Calculated properties

r2SCAN meta-GGA gives ZrPdCuZn (F-43m, no. 216) an absorption of a small sphere in water (400 to 700 nm) of 17 μm²/μm³ and an absorption of a small sphere in water (700 to 1350 nm) of 8.3 μm²/μm³.

r2SCAN+rVV10 predicts that the tin disulfide/antimonene vdW heterojunction (remark: unreliable, as it has next to no gap) has a binding energy of 11.5 meV/Å², a spacing of 3.61 Å and an interface dipole of 0.0495 eV.

HSE06 with spin–orbit coupling gives free carriers (electrons) in Sc2P3N7 (P-42_1m, no. 113) a highest power factor over relaxation time (300 K) of 4.1 ×10¹⁰ W/(m K² s), a highest power factor over relaxation time (600 K) of 10 ×10¹⁰ W/(m K² s) and a highest power factor over relaxation time (900 K) of 15 ×10¹⁰ W/(m K² s).

HSE06 hybrid DFT gives Mg5TaO6 (C2/m, no. 12) (remark: doubtful: a missing or small moment may come from starting with too little spin, or none) a formation energy of -2.23 eV per atom.